First-principles data

Compound & Symmetry & Functional & Cell volume (hexagonal axes, 48 atoms) [Å³] \\
\hline
Y$_{3}$LaBa$_{3}$O$_{9}$ & R3 & DFT-LDA & 811.8 \\